crystal; space group; method; hole effective mass mh* harmonically averaged over directions [m_0]; ΔE_mix vs. I-42m Li2AgAsS4 and I-42m Li2AgAsSe4 [meV per atom]
Li2AgAsSe2S2; Fmm2; vdW-DF-C09; 1.126; 1.557